TiAl2CaO6 (space group C2/c, No. 15), electrons in the conduction band by HSE06+SOC (remark: The electrons are so heavy that they may hop rather than move in bands, which the calculation assumes) -> thermopower at 900 K for a doping level of 1e+18 cm⁻³ -844 μV/K, thermopower at 900 K for a doping level of 1e+19 cm⁻³ -646 μV/K, thermopower at 900 K for a doping level of 1e+20 cm⁻³ -448 μV/K, thermopower at 900 K for a doping level of 1e+21 cm⁻³ -248 μV/K
Bi2Ba5O2 (space group C2/m, No. 12), hole carriers by HSE06+SOC -> thermopower at 900 K for a doping level of 1e+18 cm⁻³ 539 μV/K, thermopower at 900 K for a doping level of 1e+19 cm⁻³ 523 μV/K, thermopower at 900 K for a doping level of 1e+20 cm⁻³ 327 μV/K, thermopower at 900 K for a doping level of 1e+21 cm⁻³ 128 μV/K
Sr3P3N7 (space group P2/c), holes by HSE06+SOC -> thermopower at 900 K for a doping level of 1e+18 cm⁻³ 754 μV/K, thermopower at 900 K for a doping level of 1e+19 cm⁻³ 555 μV/K, thermopower at 900 K for a doping level of 1e+20 cm⁻³ 357 μV/K, thermopower at 900 K for a doping level of 1e+21 cm⁻³ 160 μV/K
Ca4GeP4 (space group P42/nmc, No. 137), electrons in the conduction band by HSE06+SOC -> thermopower at 900 K for a doping level of 1e+18 cm⁻³ -376 μV/K, thermopower at 900 K for a doping level of 1e+19 cm⁻³ -350 μV/K, thermopower at 900 K for a doping level of 1e+20 cm⁻³ -169 μV/K
zirconium monochloride (ZrCl) (space group R-3m, No. 166), electrons in the conduction band by r2SCAN+SOC (remark: The undoped crystal's own electrons and holes change the coefficient by 10 μV/K or more up to 10²¹ per cm³ at 300 K, up to 10²¹ at 600 K and up to 10²¹ at 900 K, and the second set's often at heavier doping and lower temperature too. Those values hang on the overlap, and on giving electrons and holes the same relaxation time. r2SCAN can close a real gap. HSE06 gives these bands no gap) -> thermopower at 900 K for a doping level of 1e+18 cm⁻³ -47 μV/K, thermopower at 900 K for a doping level of 1e+19 cm⁻³ -47 μV/K, thermopower at 900 K for a doping level of 1e+20 cm⁻³ -52 μV/K, thermopower at 900 K for a doping level of 1e+21 cm⁻³ -82 μV/K
Cu2HgSnTe4 (space group I-42m), holes by HSE06+SOC -> thermopower at 900 K for a doping level of 1e+18 cm⁻³ -76 μV/K, thermopower at 900 K for a doping level of 1e+19 cm⁻³ 38 μV/K, thermopower at 900 K for a doping level of 1e+20 cm⁻³ 190 μV/K, thermopower at 900 K for a doping level of 1e+21 cm⁻³ 81 μV/K
InSbTe3 (space group P21/m, No. 11), electrons in the conduction band by r2SCAN+SOC (remark: The undoped crystal's own electrons and holes change the coefficient by 10 μV/K or more up to 10²⁰ per cm³ at 300 K, up to 10²⁰ at 600 K and up to 10²⁰ at 900 K, and the second set's often at heavier doping and lower temperature too. Those values hang on the overlap, and on giving electrons and holes the same relaxation time. r2SCAN can close a real gap. HSE06 gives these bands no gap) -> thermopower at 900 K for a doping level of 1e+18 cm⁻³ -50 μV/K, thermopower at 900 K for a doping level of 1e+19 cm⁻³ -52 μV/K, thermopower at 900 K for a doping level of 1e+20 cm⁻³ -70 μV/K, thermopower at 900 K for a doping level of 1e+21 cm⁻³ -75 μV/K
lithium hexafluorosilicate (Li2SiF6) (space group P321, No. 150), hole carriers by HSE06+SOC (remark: The holes are so heavy that they may hop rather than move in bands, which the calculation assumes) -> thermopower at 900 K for a doping level of 1e+18 cm⁻³ 918 μV/K, thermopower at 900 K for a doping level of 1e+19 cm⁻³ 720 μV/K, thermopower at 900 K for a doping level of 1e+20 cm⁻³ 521 μV/K, thermopower at 900 K for a doping level of 1e+21 cm⁻³ 323 μV/K
SnSr2Se3 (space group Immm, No. 71), electrons in the conduction band by HSE06+SOC -> thermopower at 900 K for a doping level of 1e+18 cm⁻³ -638 μV/K, thermopower at 900 K for a doping level of 1e+19 cm⁻³ -440 μV/K, thermopower at 900 K for a doping level of 1e+20 cm⁻³ -247 μV/K, thermopower at 900 K for a doping level of 1e+21 cm⁻³ -76 μV/K
C8HCsN4O2 (space group P-1, No. 2), hole carriers by r2SCAN+SOC -> thermopower at 900 K for a doping level of 1e+18 cm⁻³ 763 μV/K, thermopower at 900 K for a doping level of 1e+19 cm⁻³ 565 μV/K, thermopower at 900 K for a doping level of 1e+20 cm⁻³ 366 μV/K, thermopower at 900 K for a doping level of 1e+21 cm⁻³ 164 μV/K
MgCdSe2 (space group P-4m2), electrons by r2SCAN+SOC -> thermopower at 900 K for a doping level of 1e+18 cm⁻³ -415 μV/K, thermopower at 900 K for a doping level of 1e+19 cm⁻³ -225 μV/K, thermopower at 900 K for a doping level of 1e+20 cm⁻³ -81 μV/K
Ba3In2WO9 (space group P-3m1), holes by r2SCAN+SOC -> thermopower at 900 K for a doping level of 1e+18 cm⁻³ 830 μV/K, thermopower at 900 K for a doping level of 1e+19 cm⁻³ 632 μV/K, thermopower at 900 K for a doping level of 1e+20 cm⁻³ 433 μV/K, thermopower at 900 K for a doping level of 1e+21 cm⁻³ 234 μV/K
Cd3O2Cl2 (space group P21/c, No. 14), hole carriers by r2SCAN+SOC -> thermopower at 900 K for a doping level of 1e+18 cm⁻³ 787 μV/K, thermopower at 900 K for a doping level of 1e+19 cm⁻³ 588 μV/K, thermopower at 900 K for a doping level of 1e+20 cm⁻³ 391 μV/K, thermopower at 900 K for a doping level of 1e+21 cm⁻³ 202 μV/K
double perovskite barium magnesium tungstate, hole carriers by r2SCAN+SOC -> thermopower at 900 K for a doping level of 1e+18 cm⁻³ 860 μV/K, thermopower at 900 K for a doping level of 1e+19 cm⁻³ 662 μV/K, thermopower at 900 K for a doping level of 1e+20 cm⁻³ 464 μV/K, thermopower at 900 K for a doping level of 1e+21 cm⁻³ 266 μV/K
Y2CrO6 (space group C2/c), holes by r2SCAN+SOC -> thermopower at 900 K for a doping level of 1e+18 cm⁻³ 854 μV/K, thermopower at 900 K for a doping level of 1e+19 cm⁻³ 656 μV/K, thermopower at 900 K for a doping level of 1e+20 cm⁻³ 458 μV/K, thermopower at 900 K for a doping level of 1e+21 cm⁻³ 258 μV/K
Ag6CaF8 (space group R-3, No. 148), electrons in the conduction band by HSE06+SOC -> thermopower at 900 K for a doping level of 1e+18 cm⁻³ -560 μV/K, thermopower at 900 K for a doping level of 1e+19 cm⁻³ -363 μV/K, thermopower at 900 K for a doping level of 1e+20 cm⁻³ -177 μV/K